PBEsol run on triclinic As2GeIn2Sn (#1) finished: E_f = 0.06 eV/atom
r2SCAN run on 2H-WSe2 (P63/mmc), +3.38% shear strain between [1-100] and [11-20] (remark: doubtful) finished: CBM effective mass = 0.52 m0
r²SCAN shifted to the HSE06 gap run on tetragonal CuIMnO6 (#102) finished: calculated absorption onset energy minus bandgap = 0.26 eV, threshold energy for direct absorption of 10 per micrometer = 2.01 eV, α_direct at λ = 589 nm = 46 per μm, theoretical maximum power conversion efficiency of a 0.5 μm thick solar cell from direct absorption = 19.2 %
PET-MAD-S 1.6 (machine-learned potential) run on tetragonal Al2Ga3N2Sb3 (#119) finished: lowest zone-center optical phonon frequency (negative if imaginary) = 22.74 cm^-1
r²SCAN+SOC run on tetragonal InO8V2Y (#119) finished: r2SCAN E_g w/ SOC = 3.07 eV
r2SCAN run on trigonal P4Pd2Sr3Zn2 (#164) finished: intensity reflection coefficient at 450 nm = 30 %, intensity reflection coefficient at 550 nm = 31 %, intensity reflection coefficient at 633 nm = 34 %, intensity reflection coefficient at 650 nm = 34 %
r²SCAN+U run on inverse spinel Ga2NiO4 (#91), at 600 K finished: frequency below which phonons contribute 50% of κ_L in 100 nm grains = 99 cm^-1, frequency below which phonons contribute 90% of κ_L in 100 nm grains = 228 cm^-1
r²SCAN+rVV10 run on film of rhombohedral Sb2Te3(0001) on cubic SrF2(111) finished: interface separation energy = 0.258 J/m^2, minimum atom–atom distance between film and substrate = 3.73 Å, dipole-induced potential shift at the interface = -0.0652 eV
r²SCAN+rVV10 run on tetragonal Ba3ClInS4 (#140) finished: average Ba Bader charge = 1.51 e, average In Bader charge = 1.31 e, average S Bader charge = -1.25 e, average Cl Bader charge = -0.83 e
r2SCAN run on hexagonal CuMg3Rh3Zn2 (#189) finished: optical dielectric constant (real part, 633 nm) = -3.9, absorptive part ε_2 of the complex permittivity for 633 nm light = 13
r2SCAN run on rhombohedral In2SSc2 (#166) finished: Drude plasma energy ħΩ_p = 4.43 eV, square root of the mean-square Fermi velocity = 5.60 ×10⁵ m/s, ρ·λ = 15.0 ×10⁻¹⁶ Ω m², plasma frequency along the direction where it is lowest = 3.17 eV, maximum plasma frequency = 4.94 eV, resistivity–mean free path product along the best axis = 12.6 ×10⁻¹⁶ Ω m²
r²SCAN+rVV10 run on orthorhombic BaMnSe3Zn (#63), at 300 K finished: median speed of the phonons responsible for heat conduction along the easiest heat-flow direction = 1.4 km/s, median phonon scattering time for heat-carrying modes in the direction of best heat conduction = 3.3 ps
PBEsol against the same mixture relaxed again run on tetragonal InPd7Si2 (#139), compare: mixture finished: formation energy with respect to competing phases (PBEsol) = 10 meV atom⁻¹
r²SCAN+U run on monoclinic Co3O6Sr (#12) finished: maximum spin moment within an atomic sphere = 1.04 μ_B
r2SCAN run on monoclinic HfNbO4 (#14), neutral V_Nb, Nb-rich finished: unrelaxed defect formation energy = 7.13 eV
r²SCAN+rVV10 shifted to the HSE06 gap run on KLi2AcSb2 (P-3m1) finished: calculated absorption onset energy minus bandgap = 0.56 eV, threshold energy for direct absorption of 10 per micrometer = 1.98 eV, α_direct at λ = 589 nm = 29 per μm, theoretical maximum power conversion efficiency of a 0.5 μm thick solar cell from direct absorption = 16.9 %
HSE06+SOC run on monoclinic F2OSn2 (#12), electrons in the conduction band finished: thermopower at room temperature for a doping level of 1e+18 cm⁻³ = -475 uV/K, thermopower at room temperature for a doping level of 1e+19 cm⁻³ = -280 uV/K, thermopower at room temperature for a doping level of 1e+20 cm⁻³ = -118 uV/K, thermopower at room temperature for a doping level of 1e+21 cm⁻³ = -55 uV/K
r²SCAN+rVV10 run on triclinic C7H7BrN2O (#2) finished: second-order elastic constant C45 = 0.9 GPa, second-order elastic constant C46 = 3.8 GPa, second-order elastic constant C56 = -0.4 GPa
r2SCAN run on WCo5Pt6 (Cmmm) finished: EFG V_zz (W) = -3.32 ×10²¹ V/m²
r2SCAN run on tetragonal Sb4Ta5 (#87), 121Sb Mössbauer spectrum finished: Sb Mössbauer isomer shift with respect to InSb = 0.68 mm/s, Sb quadrupole coupling constant = 6.39 mm/s, EFG V_zz (Sb) = -14.6 ×10²¹ V/m², η_Q(Sb) = 0.52
r²SCAN with HSE06 band edges run on LiGeBO4 (I-4), Al on Ge's site (remark: further charges may be stable) finished: N_unpaired (q = 0) = 1, N_unpaired (q = -1) = 0.00
r2SCAN run on Ti3TaIn2 (P4/mmm), (110) surface, 7.0 Å film finished: average nearest-neighbor distance ⟨d_NN⟩ = 2.807 Å, slab thickness d between the centres of the outermost atoms = 4.910 Å, shortest interatomic distance = 2.686 Å
r²SCAN+U+rVV10 run on triclinic F19MgO5V6 (#1) finished: effective hole mass m_h parallel to [110] = 42 m0
r2SCAN run on LaCo2Ga3 (Cmcm) finished: La 5d projected DOS at the Fermi level (states/eV per La atom) = 0.41, La 4f projected DOS at the Fermi level (states/eV per La atom) = 0.042, Co 3d projected DOS at the Fermi level (states/eV per Co atom) = 0.47, Ga 4s projected DOS at the Fermi level (states/eV per Ga atom) = 0.010, Ga 4p projected DOS at the Fermi level (states/eV per Ga atom) = 0.12
r²SCAN+U run on monoclinic BaMo2O16P4 (#14) finished: net magnetic moment μ = 0.00 Bohr magnetons per atom
HSE06 run on cubic Cl3FeMn7O10 (#225) finished: calculated direct band gap = 2.93 eV
r²SCAN+rVV10 run on trigonal Ag3CsSSe (#156) finished: 5p-projected electron count per Cs site in the occupied bands = 6.0, barycentre of the filled part of the Cs 5p band referenced to the valence band edge E_v = -8.09 eV, 4d-projected electron count per Ag site in the occupied bands = 9.8, barycentre of the filled part of the Ag 4d band referenced to the valence band edge E_v = -3.77 eV, 4p-projected electron count per Se site in the occupied bands = 4.9, barycentre of the filled part of the Se 4p band referenced to the valence band edge E_v = -2.16 eV
r2SCAN run on orthorhombic Cu2S4SiZn (#31) finished: hole Fröhlich mass = 1.2 m0, electron Fröhlich mass = 0.27 m0
r2SCAN run on tetragonal Al2Ru3 (#139) finished: mean atomic volume = 13.3 Å^3/atom
WC run on SrZrN2 (R-3m) finished: calculated minimum direct band gap = 0.667 eV
r²SCAN+rVV10 run on trigonal Mo3Se8Ta (#164) finished: mass density = 7.266 g/cc, average nearest-neighbor distance ⟨d_NN⟩ = 2.559 Å, cell length a = 3.368 Å, cell parameter along the c axis = 25.60 Å, ⟨d_NN⟩ (Mo site, 6-fold coordination) = 2.554 Å
r²SCAN+rVV10 run on Sr2ZnBi5 (I4mm) finished: interband part of Im ε(ω) at a photon energy of 3 eV = 8.7, interband part of Im ε(ω) at a photon energy of 5 eV = 5.5